{"formula": "Ga3IrY2", "sg": "P6_3/mmc", "xc": "r²SCAN", "ε′(633 nm)": 12, "imaginary part of the relative permittivity at 633 nm": 20}